Computed values

ordered K₀.₅Na₀.₅SbS₂ [P1] | DFT (r2SCAN) | unit cell volume (16 atoms) 453.3 Å³